Calculated properties

crystal, symmetry, case, functional, result
TlMgPuCl6, P-31c, -, r²SCAN+U, average Bader charge of Tl 0.81 e; average Bader charge of Mg 1.74 e; average Bader charge of Pu 2.07 e; average Bader charge of Cl -0.77 e
tetragonal rubidium iodide RbI2, "I4/mmm, no. 139", -, HSE06, frequency of the lowest Γ-point optical mode (negative values denote imaginary frequencies) 13.77 1/cm
monoclinic H2 O1 Sn2, "C2/m, no. 12", constrained to the Sn2OF2 lattice, mBEEF, calculated direct band gap 0.645 eV
monoclinic As1 Be1 P1 Sn1, "Cc, no. 9", -, "strained cells' levels (r²SCAN, without spin-orbit coupling)", electron deformation potential 1.7 eV
baddeleyite-type ScOF, -, 300 K, r²SCAN, cubic anharmonicity of the forces at classical thermal amplitudes as a percentage of the harmonic term 13; percent of heat-carrying phonon scattering due to four-phonon processes 8; percentage contribution of tunneling to thermal conductivity 7
Ba3CoSn2O9, P-3m1, -, r²SCAN+U, energy above hull (E_hull) 93 meV/atom; density ρ 6.95 g/cm3; spin-orbit-corrected formation energy per atom -2.257 eV per atom
cubic Mg1 O12 Sb3 Sr4, "Im-3m, no. 229", -, r²SCAN, mean atomic volume 13 A^3/atom
tetragonal titanium telluride Ti5Te4 (101) surface, "I4/m, no. 87", 13.8 Å thick, r²SCAN, specific surface energy 1.2 J m⁻²